First-principles data

orthorhombic SrYCuTe3 (strontium yttrium copper telluride) in Cmcm, no. 63
functional: r2SCAN+SOC
spin splitting of the valence band: 0.00 meV
k-linear spin-splitting coefficient of the valence band: 0.00 eV Å
SOC-induced conduction-band spin splitting: 0.00 meV
spin-splitting coefficient αCB: 0.00 eV Å

tetragonal Mn-Pt-Zn compound Mn2Pt9Zn in P4/mmm, no. 123
functional: r2SCAN meta-GGA
net magnetic moment μ: 0.7 μB/atom